First-principles data

## NiRhPd (Cm)
r2SCAN results
free-carrier plasma frequency: 5.19 eV
Fermi-surface rms average of v_F: 3.64 ×10⁵ m/s
electrical resistivity times electron MFP: 7.80 ×10⁻¹⁶ Ω m²
lowest Drude plasma frequency: 4.31 eV
max. plasma freq.: 6.27 eV
resistivity × MFP along the best axis: 5.33 ×10⁻¹⁶ Ω m²

## Hf4Ru5Ga (P4/mmm)
r2SCAN results
free-carrier plasma frequency: 4.04 eV
Fermi-surface rms average of v_F: 7.26 ×10⁵ m/s
electrical resistivity times electron MFP: 22.9 ×10⁻¹⁶ Ω m²
lowest Drude plasma frequency: 3.12 eV
max. plasma freq.: 4.43 eV
resistivity × MFP along the best axis: 19.5 ×10⁻¹⁶ Ω m²

## HfNb2Mo (P4/mmm)
r2SCAN results
free-carrier plasma frequency: 6.12 eV
Fermi-surface rms average of v_F: 4.65 ×10⁵ m/s
electrical resistivity times electron MFP: 6.69 ×10⁻¹⁶ Ω m²
lowest Drude plasma frequency: 5.26 eV
max. plasma freq.: 6.51 eV
resistivity × MFP along the best axis: 5.86 ×10⁻¹⁶ Ω m²

## Hf3As2 (Pnma)
r2SCAN results
free-carrier plasma frequency: 2.22 eV
Fermi-surface rms average of v_F: 3.10 ×10⁵ m/s
electrical resistivity times electron MFP: 34.0 ×10⁻¹⁶ Ω m²
lowest Drude plasma frequency: 1.92 eV
max. plasma freq.: 2.59 eV
resistivity × MFP along the best axis: 29.8 ×10⁻¹⁶ Ω m²

## MgPd3Au2 (P-62m)
r2SCAN results
free-carrier plasma frequency: 5.50 eV
Fermi-surface rms average of v_F: 7.17 ×10⁵ m/s
electrical resistivity times electron MFP: 12.1 ×10⁻¹⁶ Ω m²
lowest Drude plasma frequency: 5.20 eV
max. plasma freq.: 5.65 eV
resistivity × MFP along the best axis: 10.9 ×10⁻¹⁶ Ω m²

## Sr3CaPt (C2/c)
r2SCAN+rVV10 results
free-carrier plasma frequency: 2.39 eV
Fermi-surface rms average of v_F: 4.09 ×10⁵ m/s
electrical resistivity times electron MFP: 38.1 ×10⁻¹⁶ Ω m²
lowest Drude plasma frequency: 2.12 eV
max. plasma freq.: 2.63 eV
resistivity × MFP along the best axis: 31.5 ×10⁻¹⁶ Ω m²

## Gd2RhGa4Ge2 (I4/mmm)
r2SCAN results
free-carrier plasma frequency: 3.21 eV
Fermi-surface rms average of v_F: 5.26 ×10⁵ m/s
electrical resistivity times electron MFP: 26.9 ×10⁻¹⁶ Ω m²
lowest Drude plasma frequency: 2.26 eV
max. plasma freq.: 3.59 eV
resistivity × MFP along the best axis: 21.6 ×10⁻¹⁶ Ω m²

## Sc3NbSn2C2 (P3m1)
r2SCAN results
free-carrier plasma frequency: 3.64 eV
Fermi-surface rms average of v_F: 3.73 ×10⁵ m/s
electrical resistivity times electron MFP: 17.1 ×10⁻¹⁶ Ω m²
lowest Drude plasma frequency: 1.63 eV
max. plasma freq.: 4.31 eV
resistivity × MFP along the best axis: 12.9 ×10⁻¹⁶ Ω m²

## HfPtZn2 (Cmcm)
r2SCAN results
free-carrier plasma frequency: 4.08 eV
Fermi-surface rms average of v_F: 6.22 ×10⁵ m/s
electrical resistivity times electron MFP: 19.7 ×10⁻¹⁶ Ω m²
lowest Drude plasma frequency: 3.44 eV
max. plasma freq.: 4.52 eV
resistivity × MFP along the best axis: 17.1 ×10⁻¹⁶ Ω m²

## ZrCoRhIn (F-43m)
r2SCAN results
free-carrier plasma frequency: 3.37 eV
Fermi-surface rms average of v_F: 4.80 ×10⁵ m/s
electrical resistivity times electron MFP: 21.1 ×10⁻¹⁶ Ω m²

## SrCr2As2 (I4/mmm)
r2SCAN results
free-carrier plasma frequency: 3.23 eV
Fermi-surface rms average of v_F: 4.04 ×10⁵ m/s
electrical resistivity times electron MFP: 19.7 ×10⁻¹⁶ Ω m²
lowest Drude plasma frequency: 2.10 eV
max. plasma freq.: 3.66 eV
resistivity × MFP along the best axis: 15.0 ×10⁻¹⁶ Ω m²

## Pt2CrS6 (C2/m)
r2SCAN+rVV10 results
free-carrier plasma frequency: 1.86 eV
Fermi-surface rms average of v_F: 2.68 ×10⁵ m/s
electrical resistivity times electron MFP: 40.0 ×10⁻¹⁶ Ω m²
lowest Drude plasma frequency: 1.30 eV
max. plasma freq.: 2.34 eV
resistivity × MFP along the best axis: 25.6 ×10⁻¹⁶ Ω m²

## VRh3Pt2 (Cmmm)
r2SCAN results
free-carrier plasma frequency: 4.98 eV
Fermi-surface rms average of v_F: 4.18 ×10⁵ m/s
electrical resistivity times electron MFP: 9.31 ×10⁻¹⁶ Ω m²
lowest Drude plasma frequency: 3.81 eV
max. plasma freq.: 5.51 eV
resistivity × MFP along the best axis: 8.09 ×10⁻¹⁶ Ω m²

## HfZr2Rh2PdAl3 (Amm2)
r2SCAN results
free-carrier plasma frequency: 3.49 eV
Fermi-surface rms average of v_F: 4.17 ×10⁵ m/s
electrical resistivity times electron MFP: 18.3 ×10⁻¹⁶ Ω m²
lowest Drude plasma frequency: 2.06 eV
max. plasma freq.: 5.28 eV
resistivity × MFP along the best axis: 8.70 ×10⁻¹⁶ Ω m²

## Cs3In2H4 (C2/c)
r2SCAN+rVV10 results
free-carrier plasma frequency: 1.71 eV
Fermi-surface rms average of v_F: 4.37 ×10⁵ m/s
electrical resistivity times electron MFP: 74.9 ×10⁻¹⁶ Ω m²
lowest Drude plasma frequency: 0.23 eV
max. plasma freq.: 2.56 eV
resistivity × MFP along the best axis: 33.5 ×10⁻¹⁶ Ω m²

## RuRh3Pt4 (C2/m)
r2SCAN results
free-carrier plasma frequency: 6.53 eV
Fermi-surface rms average of v_F: 3.97 ×10⁵ m/s
electrical resistivity times electron MFP: 5.02 ×10⁻¹⁶ Ω m²
lowest Drude plasma frequency: 6.27 eV
max. plasma freq.: 6.85 eV
resistivity × MFP along the best axis: 4.43 ×10⁻¹⁶ Ω m²